chalcopyrite ZnSiSb2 (116) by r2SCAN+rVV10 => surface energy 0.76 J m-2
Pt7Ba3B2 in R-3m, no. 166 by r²SCAN => modulus of rigidity 49.3 GPa, E 130 GPa, Poisson ratio 0.32, mass density 13.4 g/cm3, bulk modulus under hydrostatic loading 123 GPa, universal anisotropic index 0.38
GeSe2 (110) in Ibam, no. 72, top layer Se, then Se and 2 Ge, from the bulk band edges by HSE06 => surface EA 4.52 eV
AgLiSrO2 in P-4m2, no. 115 by r²SCAN => volume per atom 15.3 Å³ per atom
Mn3CrS6 in R-3, at 600 K by r²SCAN (remark: metallic, and in good metals electrons carry most of the heat; the lattice part leaves out scattering by electrons, so may be too high) => phononic part of the thermal conductivity 1.4 W m-1 K-1, monoisotopic lattice thermal conductivity 1.4 W m-1 K-1, lattice thermal conductivity κL for 100 nm grains 1.2 W m-1 K-1, lattice thermal diffusivity αL 0.62 mm²/s, ρc_v 2.22 MJ/(m³ K), Cv-weighted anharmonic phonon linewidth as % of frequency 7.3
Zn2NiSr3 in Pnma, no. 62 by r²SCAN => EFG Vzz (Ni) 1.51 ×10²¹ V/m², EFG asymmetry (Ni) 0.01, magnitude of e²qQ/h at the Ni site 5.91 MHz, highest Ni NQR frequency 2.96 MHz
Ag2RbSbSe4 in I-42m, no. 121 by r2SCAN+rVV10 => VB1–VB2 splitting 1.06 eV
MoYN2 in Pnma, no. 62 by r²SCAN => mass density 7.37 g/cm3, energy above the convex hull of competing phases -60 meV per atom, crystal binding energy relative to isolated atoms 6.14 eV atom⁻¹, DOS(EF) 0.08 per eV per atom
TeS7Br2 in Pnma, no. 62 by r2SCAN+rVV10 shifted to the HSE06 gap => long-wavelength refractive index 2.43, electronic dielectric constant 5.91, refractive index n (λ = 589 nm) 2.65, long-wavelength birefringence 0.339, birefringence (λ = 589 nm) 0.430, Abbe's number 7.3
Zr4O in Pm-3m, no. 221 by HSE06 => calculated band gap Eg 0.00 eV
F-43m SiGe(110) on Fd-3m Si(110), fit 2 by r2SCAN+rVV10 (remark: this method missed its lab check) => hole barrier from the film into the substrate 0.36 eV, electron barrier from the substrate into the film 0.29 eV; vs experiment: the interface of Si with Si0.5Ge0.5: valence band offset = 240 meV (Si0.5Ge0.5's edge is the higher, film, strained, on Si0.75Ge0.25 buffer, error 60 meV, in situ x-ray photoemission), conduction band offset = 60 meV (in size, film, 298 K, superlattice layers thicker than critical thickness, approximate, I-V transport)
trigonal SiO2(01-11)/orthorhombic GeS(100) junction by r2SCAN+rVV10 => minimum atom–atom distance between film and substrate 1.82 Å
Sc2OSe2 in C2/m, no. 12, hole-type charge carriers by r2SCAN + spin-orbit coupling => thermoelectric power at 600 K and a carrier density of 1e+18 cm⁻³ 587 μV K⁻¹, thermoelectric power at 600 K and a carrier density of 1e+19 cm⁻³ 391 μV K⁻¹, thermoelectric power at 600 K and a carrier density of 1e+20 cm⁻³ 215 μV K⁻¹, thermoelectric power at 600 K and a carrier density of 1e+21 cm⁻³ 98 μV K⁻¹
PtPdTeO6 in P-31c, no. 163 by r²SCAN => size of the spin moment per palladium atom with spin-orbit interaction included 1.29 Bohr magnetons
Ta3Ti2N5 in P-6m2 by OFR2 => density of electronic states g(E) within roughly 0.2 eV on either side of the Fermi level 0.300 states/eV per atom, near-EF spin polarization -18.84 %, largest local spin magnetic moment μ_spin 0.588 Bohr magnetons
FeLi3SiO5 in Pna21, no. 33 by r2SCAN+U => E_hull 4 meV per atom, mass density 2.99 g/cm3
InSb-IV in Cmcm, at 300 K by r2SCAN+rVV10 => phonon frequency below which 50% of the heat is carried for a grain size of 100 nm 51 1/cm, phonon frequency below which 90% of the heat is carried for a grain size of 100 nm 95 1/cm
InZnNd in P63/mmc, no. 194 by r²SCAN => volume per atom 24.5 Å³ per atom
K2MgV2O7 in P42/mnm by r²SCAN => calculated band gap Eg 4.06 eV
Sn2Mg2BaO7 in I4/mmm, no. 139 by r²SCAN => average Bader charge of Ba 1.59 e, average Bader charge of Mg 1.75 e, average Bader charge of Sn 2.58 e, average Bader charge of O -1.46 e
ZrTiN2 in R-3m, (0001) surface, ending in half a plane of Ti over N by r²SCAN => outward relaxation of surface Ti atoms relative to the slab center -0.30 Å
Rh2CaO4 in Fd-3m, no. 227 by r2SCAN shifted to the HSE06 gap => long-wavelength refractive index 2.34, electronic dielectric constant 5.46, refractive index n (λ = 589 nm) 2.45, Abbe's number 15, photon energy hν at the 1 per micron onset of direct absorption 3.42 eV, calculated onset–gap separation (E_onset − E_gap) 0.30 eV
CeI2O6F2 in Pna21, no. 33 by r²SCAN => C44 22.2 GPa, C55 8.9 GPa, C66 10.0 GPa
Ni8PdFeMn2 in Amm2, no. 38 by HSE06 => density of electronic states g(E) within roughly 0.4 eV on either side of the Fermi level 0.227 states/eV per atom, near-EF spin polarization -0.89 %, largest local spin magnetic moment μ_spin 3.996 Bohr magnetons